Task: estimate the r2SCAN+rVV10 with HSE06 band edges result for a missing selenium atom (V<sub>Se</sub>) in AgZnInSe<sub>3</sub> in Cm (site 2a at 0.5 0 0.27, in the growth that favours it most) (remark: further charges may be stable).
Answer: formation energy with the Fermi level at midgap 1.52 eV

Task: estimate the HSE06 result for BaSr2(BO3)2 in C2/m.
Answer: theoretical energy band gap 4.68 eV

Task: estimate the r2SCAN+rVV10 result for ilmenite-type CaSnO<sub>3</sub>(10-14) grown on tetragonal CaHI(001), lattice match 2.
Answer: work of separation per unit area 0.287 J/m2, shortest nearest-neighbor distance across the interface 2.99 angstrom and dipole-induced potential shift at the interface 0.315 eV

Q: What does r2SCAN+rVV10 give for CoH<sub>4</sub>C<sub>6</sub>O<sub>3</sub> in P-1?
A: The d<sub>NN</sub>(H–C) is 1.08 angstrom, the d<sub>NN</sub>(C–O) is 1.15 angstrom, the d<sub>NN</sub>(C–C) is 1.42 angstrom and the d<sub>NN</sub>(Co–C) is 1.75 angstrom.